DFT results

When brownmillerite-type AlMnCa$_{2}$O$_{5}$ is calculated with r2SCAN+U, the energy above the convex hull is 3 meV per atom, the DOS at the Fermi level is 0.06 per eV per atom, the Sommerfeld parameter γ from the bare DOS at E$_{F}$ is 1.26 mJ/(mol K²) and the crystal density is 3.73 g/cm³.
When monoclinic InIrBa$_{6}$ in C2/m is calculated with r2SCAN+rVV10, the energy above the convex hull is 86 meV per atom, the cohesive energy is 3.15 eV/atom, the DOS at the Fermi level is 0.79 per eV per atom, the Sommerfeld parameter γ from the bare DOS at E$_{F}$ is 14.88 mJ/(mol K²), the crystal density is 4.53 g/cm³ and the formation energy E$_{f}$ calculated with spin–orbit coupling (SOC) is -0.181 eV/atom.
When tetragonal AlTc$_{2}$ in I4/mmm is calculated with r2SCAN meta-GGA, the energy above the convex hull is 0.0 meV per atom, the cohesive energy is 5.83 eV/atom, the DOS at the Fermi level is 0.57 per eV per atom, the Sommerfeld parameter γ from the bare DOS at E$_{F}$ is 4.05 mJ/(mol K²) and the crystal density is 8.87 g/cm³. Experimentally, it has a density of 8.895 g/cm³ (X-ray).
When Y2AuZn in P4/mmm is calculated with r2SCAN meta-GGA, the energy above the convex hull is 16 meV per atom, the cohesive energy is 3.94 eV/atom, the DOS at the Fermi level is 0.58 per eV per atom, the Sommerfeld parameter γ from the bare DOS at E$_{F}$ is 5.52 mJ/(mol K²), the crystal density is 8.02 g/cm³ and the formation energy E$_{f}$ calculated with spin–orbit coupling (SOC) is -0.674 eV/atom.
When hexagonal InNi$_{3}$Mg$_{2}$ in P6$_{3}$/mmc is calculated with r2SCAN meta-GGA, the energy above the convex hull is 35 meV per atom, the cohesive energy is 3.45 eV/atom, the DOS at the Fermi level is 0.55 per eV per atom, the Sommerfeld parameter γ from the bare DOS at E$_{F}$ is 7.80 mJ/(mol K²) and the crystal density is 6.30 g/cm³.
When orthorhombic Sn$_{3}$Mn in Cmce is calculated with r2SCAN meta-GGA, the energy above the convex hull is 73 meV per atom, the cohesive energy is 3.20 eV/atom, the DOS at the Fermi level is 0.48 per eV per atom, the Sommerfeld parameter γ from the bare DOS at E$_{F}$ is 4.56 mJ/(mol K²), the crystal density is 7.08 g/cm³ and the formation energy E$_{f}$ calculated with spin–orbit coupling (SOC) is 0.050 eV/atom.
We ran r2SCAN meta-GGA on hexagonal SnHgCa in P6$_{3}$/mmc and found that its energy above the convex hull is 75 meV per atom, its cohesive energy is 2.46 eV/atom, its DOS at the Fermi level is 0.17 per eV per atom, its Sommerfeld parameter γ from the bare DOS at E$_{F}$ is 1.20 mJ/(mol K²), its crystal density is 7.23 g/cm³ and its formation energy E$_{f}$ calculated with spin–orbit coupling (SOC) is -0.563 eV/atom.
When triclinic Pd$_{2}$AsO$_{4}$ in P$\bar{1}$ is calculated with r2SCAN meta-GGA, the energy above the convex hull is 135 meV per atom, the cohesive energy is 3.94 eV/atom, the DOS at the Fermi level is 0.28 per eV per atom, the Sommerfeld parameter γ from the bare DOS at E$_{F}$ is 4.69 mJ/(mol K²) and the crystal density is 6.39 g/cm³.
When tetragonal SnAl$_{4}$Ru$_{5}$ in P4/mmm is calculated with r2SCAN meta-GGA, the energy above the convex hull is 22 meV per atom, the cohesive energy is 5.48 eV/atom, the DOS at the Fermi level is 0.67 per eV per atom, the Sommerfeld parameter γ from the bare DOS at E$_{F}$ is 15.8 mJ/(mol K²), the crystal density is 8.76 g/cm³ and the formation energy E$_{f}$ calculated with spin–orbit coupling (SOC) is -0.570 eV/atom.
When rhombohedral BiMg$_{3}$Y$_{4}$ in R$\bar{3}$m is calculated with r2SCAN meta-GGA, the energy above the convex hull is 80 meV per atom, the cohesive energy is 3.27 eV/atom, the DOS at the Fermi level is 0.70 per eV per atom, the Sommerfeld parameter γ from the bare DOS at E$_{F}$ is 13.20 mJ/(mol K²), the crystal density is 4.82 g/cm³ and the formation energy E$_{f}$ calculated with spin–orbit coupling (SOC) is -0.275 eV/atom.
When Li3Sc2PaS6 in C2/m is calculated with r2SCAN meta-GGA, the energy above the convex hull is 41 meV per atom, the cohesive energy is 4.97 eV/atom, the DOS at the Fermi level is 0.36 per eV per atom, the Sommerfeld parameter γ from the bare DOS at E$_{F}$ is 10.2 mJ/(mol K²), the crystal density is 3.91 g/cm³ and the formation energy E$_{f}$ calculated with spin–orbit coupling (SOC) is -1.893 eV/atom.
When Ba6RhN2 in C2/m is calculated with r2SCAN+rVV10, the energy above the convex hull is 18 meV per atom, the cohesive energy is 3.67 eV/atom, the DOS at the Fermi level is 0.39 per eV per atom, the Sommerfeld parameter γ from the bare DOS at E$_{F}$ is 8.28 mJ/(mol K²) and the crystal density is 4.74 g/cm³.
When hexagonal GaPtLa in P6$_{3}$/mmc is calculated with r2SCAN meta-GGA, the energy above the convex hull is 27 meV per atom, the cohesive energy is 5.25 eV/atom, the DOS at the Fermi level is 0.70 per eV per atom, the Sommerfeld parameter γ from the bare DOS at E$_{F}$ is 4.98 mJ/(mol K²), the crystal density is 9.82 g/cm³ and the formation energy E$_{f}$ calculated with spin–orbit coupling (SOC) is -1.088 eV/atom.
We ran r2SCAN meta-GGA on orthorhombic Mn$_{3}$Cr$_{3}$B$_{4}$ in Amm2 and found that its energy above the convex hull is 35 meV per atom, its cohesive energy is 4.82 eV/atom, its DOS at the Fermi level is 0.36 per eV per atom, its Sommerfeld parameter γ from the bare DOS at E$_{F}$ is 8.5 mJ/(mol K²) and its crystal density is 6.74 g/cm³.
When orthorhombic Rh$_{3}$ZrMg$_{3}$ in Cmmm is calculated with r2SCAN meta-GGA, the energy above the convex hull is 100 meV per atom, the cohesive energy is 4.45 eV/atom, the DOS at the Fermi level is 0.33 per eV per atom, the Sommerfeld parameter γ from the bare DOS at E$_{F}$ is 5.46 mJ/(mol K²) and the crystal density is 6.38 g/cm³.
When tetragonal IrPaLi in P4/nmm is calculated with r2SCAN meta-GGA, the energy above the convex hull is 0.0 meV per atom, the cohesive energy is 5.73 eV/atom, the DOS at the Fermi level is 0.49 per eV per atom, the Sommerfeld parameter γ from the bare DOS at E$_{F}$ is 3.45 mJ/(mol K²), the crystal density is 12.33 g/cm³ and the formation energy E$_{f}$ calculated with spin–orbit coupling (SOC) is -0.719 eV/atom.
We ran r2SCAN meta-GGA on rhombohedral Ta$_{4}$Ti in R$\bar{3}$m and found that its energy above the convex hull is 53 meV per atom, its cohesive energy is 7.26 eV/atom, its DOS at the Fermi level is 1.44 per eV per atom, its Sommerfeld parameter γ from the bare DOS at E$_{F}$ is 17.05 mJ/(mol K²), its crystal density is 14.36 g/cm³ and its formation energy E$_{f}$ calculated with spin–orbit coupling (SOC) is 0.041 eV/atom.
When hexagonal Hg$_{2}$Ho in P6/mmm is calculated with r2SCAN meta-GGA, the energy above the convex hull is 17 meV per atom, the DOS at the Fermi level is 0.50 per eV per atom, the Sommerfeld parameter γ from the bare DOS at E$_{F}$ is 3.57 mJ/(mol K²), the crystal density is 13.42 g/cm³, the net magnetic moment excluding 4f moments is 0.20 μB per formula unit and the formation energy E$_{f}$ calculated with spin–orbit coupling (SOC) is -0.508 eV/atom.
When rhombohedral SnAlGa$_{2}$ in R$\bar{3}$m is calculated with r2SCAN meta-GGA, the energy above the convex hull is 130 meV per atom, the cohesive energy is 3.00 eV/atom, the DOS at the Fermi level is 0.40 per eV per atom, the Sommerfeld parameter γ from the bare DOS at E$_{F}$ is 3.72 mJ/(mol K²), the crystal density is 5.89 g/cm³ and the formation energy E$_{f}$ calculated with spin–orbit coupling (SOC) is 0.131 eV/atom.
We ran r2SCAN meta-GGA on Sc3Te2Se in C2/m and found that its energy above the convex hull is 63 meV per atom, its cohesive energy is 4.65 eV/atom, its DOS at the Fermi level is 0.40 per eV per atom, its Sommerfeld parameter γ from the bare DOS at E$_{F}$ is 5.70 mJ/(mol K²), its crystal density is 5.46 g/cm³ and its formation energy E$_{f}$ calculated with spin–orbit coupling (SOC) is -1.451 eV/atom.
We ran r2SCAN meta-GGA on Y<sub>2</sub>MnNi<sub>9</sub> in No. 123 and found that its energy above the convex hull is 181 meV per atom, its cohesive energy is 4.58 eV/atom, its DOS at the Fermi level is 0.68 per eV per atom, its Sommerfeld parameter γ from the bare DOS at E$_{F}$ is 19.1 mJ/(mol K²) and its crystal density is 8.04 g/cm³.
We ran r2SCAN meta-GGA on tetragonal In$_{3}$Pd$_{12}$Co in P4/mmm and found that its energy above the convex hull is 37 meV per atom, its cohesive energy is 4.17 eV/atom, its DOS at the Fermi level is 0.78 per eV per atom, its Sommerfeld parameter γ from the bare DOS at E$_{F}$ is 29.6 mJ/(mol K²) and its crystal density is 11.22 g/cm³.
When orthorhombic In$_{6}$Y$_{5}$ in Immm is calculated with r2SCAN meta-GGA, the energy above the convex hull is 100 meV per atom, the cohesive energy is 3.70 eV/atom, the DOS at the Fermi level is 0.63 per eV per atom, the Sommerfeld parameter γ from the bare DOS at E$_{F}$ is 16.4 mJ/(mol K²) and the crystal density is 6.22 g/cm³.
We ran r2SCAN meta-GGA on tetragonal Al$_{7}$Y$_{12}$As in I4/mcm and found that its energy above the convex hull is 0.0 meV per atom, its cohesive energy is 4.41 eV/atom, its DOS at the Fermi level is 0.44 per eV per atom, its Sommerfeld parameter γ from the bare DOS at E$_{F}$ is 20.8 mJ/(mol K²) and its crystal density is 4.23 g/cm³.
When tetragonal Rh$_{5}$V$_{4}$Mg in P4/mmm is calculated with r2SCAN meta-GGA, the energy above the convex hull is 49 meV per atom, the cohesive energy is 5.19 eV/atom, the DOS at the Fermi level is 0.77 per eV per atom, the Sommerfeld parameter γ from the bare DOS at E$_{F}$ is 18.2 mJ/(mol K²) and the crystal density is 8.88 g/cm³.
We ran r2SCAN meta-GGA on monoclinic Zn$_{5}$Co in Cm and found that its energy above the convex hull is 62 meV per atom, its cohesive energy is 2.02 eV/atom, its DOS at the Fermi level is 0.34 per eV per atom, its Sommerfeld parameter γ from the bare DOS at E$_{F}$ is 4.80 mJ/(mol K²) and its crystal density is 8.09 g/cm³.
We ran r2SCAN+rVV10 on hexagonal ZnAgRh$_{2}$Ba$_{4}$ in P$\bar{6}$m2 and found that its energy above the convex hull is 52 meV per atom, its cohesive energy is 3.40 eV/atom, its DOS at the Fermi level is 0.69 per eV per atom, its Sommerfeld parameter γ from the bare DOS at E$_{F}$ is 13.12 mJ/(mol K²) and its crystal density is 5.17 g/cm³.
We ran r2SCAN meta-GGA on trigonal Ga$_{3}$Au$_{4}$Sb$_{3}$ in P3m1 and found that its energy above the convex hull is 84 meV per atom, its cohesive energy is 3.06 eV/atom, its DOS at the Fermi level is 0.34 per eV per atom, its Sommerfeld parameter γ from the bare DOS at E$_{F}$ is 8.1 mJ/(mol K²), its crystal density is 10.23 g/cm³ and its formation energy E$_{f}$ calculated with spin–orbit coupling (SOC) is -0.086 eV/atom.
We ran r2SCAN meta-GGA on orthorhombic InPtSr in Pnma and found that its energy above the convex hull is 0.0 meV per atom, its cohesive energy is 4.17 eV/atom, its DOS at the Fermi level is 0.48 per eV per atom, its Sommerfeld parameter γ from the bare DOS at E$_{F}$ is 3.39 mJ/(mol K²), its crystal density is 8.98 g/cm³ and its formation energy E$_{f}$ calculated with spin–orbit coupling (SOC) is -0.853 eV/atom.
We ran r2SCAN meta-GGA on orthorhombic RuHoGe in Pnma and found that its energy above the convex hull is 49 meV per atom, its DOS at the Fermi level is 0.75 per eV per atom, its Sommerfeld parameter γ from the bare DOS at E$_{F}$ is 5.28 mJ/(mol K²) and its crystal density is 10.23 g/cm³.
We ran r2SCAN meta-GGA on Dy3Zn11 in Immm and found that its energy above the convex hull is 0.0 meV per atom, its DOS at the Fermi level is 0.41 per eV per atom, its Sommerfeld parameter γ from the bare DOS at E$_{F}$ is 13.4 mJ/(mol K²) and its crystal density is 8.28 g/cm³.
When orthorhombic Rh$_{5}$La$_{2}$B$_{4}$ in Fmmm is calculated with r2SCAN meta-GGA, the energy above the convex hull is 0.0 meV per atom, the cohesive energy is 6.20 eV/atom, the DOS at the Fermi level is 0.34 per eV per atom, the Sommerfeld parameter γ from the bare DOS at E$_{F}$ is 8.8 mJ/(mol K²) and the crystal density is 8.85 g/cm³.